Calculated properties

AgIn2 [P4/nmm] by PBEsol => cell volume (6 atoms) 132.7 Å³
Hf₁₂Co₃Pt [Fm3̄] by MACE-MPA-0 (machine-learned potential) => cell volume 1235 Å³, number of atoms in the cell 64
BeAg₂SiTe₃S [P1] by LDA => cell volume (Z = 1) 191.6 Å³
ZrRuNiIn [F4̄3m] by r2SCAN+rVV10 => cell volume (Z = 4) 257.2 Å³
Cu2InGaTe2Se2 [Fmm2] by LDA => cell volume 808.3 Å³, number of formula units Z 4, volume per atom 25.26 Å³
Sn₃Se₅ [P2₁/m] by r2SCAN+rVV10 => cell volume (Z = 2) 428.0 Å³, volume per atom 26.75 Å³
Pb₄(BO₃)₂(SO₄) [P2₁/c] by PBEsol => cell volume 992.8 Å³, number of atoms in the cell 68
Ga₅PAs₃Sb [Imm2] by r2SCAN => cell volume 467.2 Å³, number of atoms in the cell 20